Calculations on the 121Sb Mössbauer effect in Sr2Rh4GaSb3 (space group P-4m2, tetragonal) with DFT (r2SCAN) yield a mean isomer shift against InSb of 1.79 mm/s. Calculations on the 121Sb Mössbauer effect in Sr2Pd2Sb3 (space group Cmcm, orthorhombic) with r2SCAN+rVV10 yield a mean isomer shift against InSb of 0.07 mm/s. With DFT (r2SCAN), we obtain for the 121Sb Mössbauer effect in SnSb3(PO4)4 (space group Pm, monoclinic) a mean isomer shift against InSb of -6.22 mm/s. With r2SCAN+rVV10, we obtain for the 121Sb Mössbauer effect in InSb2Te (space group P4/mmm, tetragonal) a mean isomer shift against InSb of -2.49 mm/s. With r2SCAN+rVV10, we obtain for the 121Sb Mössbauer effect in Rb2Sb3 (space group Fmmm, orthorhombic) a mean isomer shift against InSb of -1.13 mm/s. Calculations on the 121Sb Mössbauer effect in Ba3Ga2Sb4 (space group C2/m, monoclinic) with r2SCAN+rVV10 yield a mean isomer shift against InSb of 0.11 mm/s. Calculations on the 121Sb Mössbauer effect in Ti5Fe4Sb4 (space group R3m, rhombohedral) with DFT (r2SCAN) yield a mean isomer shift against InSb of 2.90 mm/s. With DFT (r2SCAN), we obtain for the 121Sb Mössbauer effect in Ca2Rh4GeSb3 (space group P-4m2, tetragonal) a mean isomer shift against InSb of 1.94 mm/s. With DFT (r2SCAN), we obtain for the 121Sb Mössbauer effect in AgSbOSe (space group P21, monoclinic) a mean isomer shift against InSb of -4.53 mm/s. With DFT (r2SCAN), we obtain for the 121Sb Mössbauer effect in Sr2MgIr3Sb4 (space group P-4m2, tetragonal) a mean isomer shift against InSb of 1.85 mm/s.